Calculated properties

We ran r2SCAN meta-GGA on PbHgF₈ (P1̄) and found that its net moment is 0.00 μB/formula unit.
When NpS (Fm3̄m) is calculated with DFT (PBEsol) (remark: another spin order may be lower), the net moment is 3.74 μB/formula unit.
We ran HSE06 hybrid DFT on LaGd₄Y₃O₈Te₂F₄ (P4mm) and found that its net moment is 0.00 μB/formula unit.
We ran r2SCAN meta-GGA on K₂Ti₄Mn₂O₁₃ (C2/m) (remark: another spin order may be lower) and found that its net moment is 6.01 μB/formula unit.
When NbCo₂ (P6₃/mmc) is calculated with WC, the net moment is 0.66 μB/formula unit.
We ran r2SCAN meta-GGA on InNbS2 (P-6m2) and found that its net moment is 0.00 μB/formula unit.
We ran r2SCAN meta-GGA on Na₅AgBi₂ (P6̄m2) and found that its net moment is 0.00 μB/formula unit.
When Rb₂Pt₃O₄ (Fmmm) is calculated with HSE06 hybrid DFT, the net moment is 0.00 μB/formula unit.
We ran r2SCAN meta-GGA on CsAgBr2 (Cmcm) and found that its net moment is 0.00 μB/formula unit.
We ran r2SCAN+rVV10 on NaOs₂Si₂ (I4/mmm) and found that its net moment is 0.00 μB/formula unit.
We ran r2SCAN meta-GGA on Cs₂CrFeCl₆ (C2/m) (remark: other calculations of this phase find no net moment) and found that its net moment is 7.56 μB/formula unit.
We ran r2SCAN meta-GGA on MnNiSb₂ (P3̄m1) and found that its net moment is 0.00 μB/formula unit.
We ran DFT (PBEsol) on LiCo₃Fe₃Si₂Ge₂ (R3m) (remark: another spin order may be lower) and found that its net moment is 5.66 μB/formula unit.
We ran HSEsol on RbSnCl3 (R3c) and found that its net moment is 0.00 μB/formula unit.
When L10 NiFe (P4/mmm) is calculated with r2SCAN meta-GGA, the net moment is 3.54 μB/formula unit.
We ran HSE06+D3 on PbZrO3 (R-3) and found that its net moment is 0.00 μB/formula unit.